First-principles data

When GeGa4Te7 (P-3m1) is calculated with rVV10, the unit cell volume is 340.1 Å³ and the number of formula units Z is 1.
When Ti2W2Co2NiPt (Cmmm, No. 65) is calculated with r2SCAN, the unit cell volume (Z = 2) is 215.8 Å³.
We ran PET-MAD-S 1.6 (machine-learned potential) on MoSe3 (P6322) and found that its unit cell volume is 179.0 Å³ and its number of atoms in the cell is 8.
We ran vdW-DF-C09 on SrSb2O4 (C2/m) (remark: doubtful: it relaxed to a cell whose proportions differ from the given one's by over 8%) and found that its unit cell volume is 478.0 Å³ and its number of atoms in the cell is 28.
We ran MACE-MPA-0 (machine-learned potential) on L10 FePd and found that its unit cell volume (Z = 1) is 28.05 Å³.
We ran PBEsol on Ge3Si3N8 (Pm) and found that its unit cell volume is 159.4 Å³ and its number of formula units Z is 1.
When MgHf3O (Cmcm, No. 63) is calculated with r2SCAN, the unit cell volume is 355.0 Å³, the number of atoms in the cell is 20 and the volume per atom is 17.75 Å³.
When NiZn3 (Fm-3m, No. 225) is calculated with r2SCAN, the unit cell volume (Z = 4) is 201.1 Å³ and the volume per atom is 12.57 Å³.
When Cu2In2TeSeS2 (P1, No. 1) is calculated with HSE06, the unit cell volume is 391.2 Å³, the number of formula units Z is 2 and the volume per atom is 24.45 Å³.
We ran r2SCAN+U on Ba2CoPaO6 (Fm-3m, No. 225) and found that its unit cell volume is 560.4 Å³ and its number of formula units Z is 4.
When NaTiSi2O6 pyroxene (C2/c, No. 15) is calculated with r2SCAN, the unit cell volume is 438.4 Å³ and the number of atoms in the cell is 40.
When BaCoTi2O6 (Pmmm, No. 47) is calculated with r2SCAN+U, the unit cell volume (Z = 1) is 125.4 Å³.
We ran rVV10 on Mn5Si3O12 garnet and found that its unit cell volume is 1702 Å³, its number of atoms in the cell is 160 and its volume per atom is 10.64 Å³.
We ran PBE on TaMo7 (P2/m, No. 10) and found that its unit cell volume (Z = 1) is 128.3 Å³.
We ran r2SCAN on RuAl2 (P6222, No. 180) and found that its unit cell volume (Z = 3) is 123.9 Å³.
When MgZnSc4Se8 (F-43m, No. 216) is calculated with MACE-MPA-0 (machine-learned potential), the unit cell volume is 1397 Å³, the number of formula units Z is 4 and the volume per atom is 24.94 Å³.